First-principles data

1. ZnIn2TeSe3 (P1), electrons: r2SCAN with spin–orbit coupling peak τ-scaled power factor σS²/τ at room temperature under the constraint abs(S) ≥ 100 μV K⁻¹ 1.5 ×10¹⁰ W/(m K² s), peak τ-scaled power factor σS²/τ at 600 K under the constraint abs(S) ≥ 100 μV K⁻¹ 4.0 ×10¹⁰ W/(m K² s), peak τ-scaled power factor σS²/τ at 900 K under the constraint abs(S) ≥ 100 μV K⁻¹ 9.7 ×10¹⁰ W/(m K² s)
2. P2S7 (P21/c), mobile holes (h⁺): r2SCAN with spin–orbit coupling maximum power factor per unit relaxation time (PF/τ) at room temperature 7.2 ×10¹⁰ W/(m K² s), maximum power factor per unit relaxation time (PF/τ) at 600 K 9.6 ×10¹⁰ W/(m K² s), maximum power factor per unit relaxation time (PF/τ) at 900 K 11 ×10¹⁰ W/(m K² s)
3. Ba2AlTaO6 (Fm-3m), electrons: HSE06 with spin–orbit coupling maximum power factor per unit relaxation time (PF/τ) at room temperature 13 ×10¹⁰ W/(m K² s), maximum power factor per unit relaxation time (PF/τ) at 600 K 40 ×10¹⁰ W/(m K² s), maximum power factor per unit relaxation time (PF/τ) at 900 K 63 ×10¹⁰ W/(m K² s)
4. Ir2CaP2 (P3221), conduction-band electrons: HSE06 with spin–orbit coupling maximum power factor per unit relaxation time (PF/τ) at room temperature 14 ×10¹⁰ W/(m K² s), maximum power factor per unit relaxation time (PF/τ) at 600 K 36 ×10¹⁰ W/(m K² s), maximum power factor per unit relaxation time (PF/τ) at 900 K 50 ×10¹⁰ W/(m K² s)